Simulation summary

Compound & Space group & Functional & E_f [eV/atom] \\
\hline
Ga₂Cu₃Ca₂ & C2/m & r2SCAN meta-GGA & -0.28 \\